Crystal; Symmetry; Method; Unit-cell volume (8 atoms) [Å³]
In₃BN₄; P4̄3m, #215; GGA-PBEsol; 99.14